Computed values

According to RPBE+D3, zincblende gallium antimonide (F-43m) (at a pressure of 4 GPa) (remark: doubtful) has a mean electron mass of 0.13 electron masses. In the lab, GaSb (zincblende, F-43m) at ambient pressure shows an electron mass of 0.041 m_e (295 K).